First-principles data

1. Ba2MnTeO6 (Fm-3m, cubic): SevenNet-l3i5 (machine-learned potential) (remark: not the ground state) unit cell volume 580.9 Å³, number of atoms in the cell 40, volume per atom 14.52 Å³